crystal  space group  functional  result
LaMg₂  P6/mmm  r²SCAN  (ρλ)_max (worst transport axis) 24.1 ×10⁻¹⁶ Ω m²
Li2CrS3  C2/c  r²SCAN  (ρλ)_max (worst transport axis) 127 ×10⁻¹⁶ Ω m²; transport spin polarization 83 %
Ag₃Au₂Ge  Imma  r²SCAN  (ρλ)_max (worst transport axis) 20.6 ×10⁻¹⁶ Ω m²
AuSn₂P  R3̄m  r²SCAN  (ρλ)_max (worst transport axis) 12.6 ×10⁻¹⁶ Ω m²
MoRh₆Ir₂  C2/m  r²SCAN  (ρλ)_max (worst transport axis) 10.3 ×10⁻¹⁶ Ω m²
YFeNiGe₂  I4̄m2  r²SCAN  (ρλ)_max (worst transport axis) 25.8 ×10⁻¹⁶ Ω m²
Ni6Sn2P  P-62m  r²SCAN  (ρλ)_max (worst transport axis) 24.5 ×10⁻¹⁶ Ω m²
Sc₂RhIr  P4/mmm  r²SCAN  (ρλ)_max (worst transport axis) 27.9 ×10⁻¹⁶ Ω m²
AgAu2Bi2  P4/mbm  r²SCAN  (ρλ)_max (worst transport axis) 15.5 ×10⁻¹⁶ Ω m²
FeAu₂  C2/m  r²SCAN  (ρλ)_max (worst transport axis) 23.5 ×10⁻¹⁶ Ω m²
CuZrTe2  P21/m  r2SCAN+rVV10  (ρλ)_max (worst transport axis) 90.3 ×10⁻¹⁶ Ω m²
BaNi2In2  C2/m  r²SCAN  (ρλ)_max (worst transport axis) 24.0 ×10⁻¹⁶ Ω m²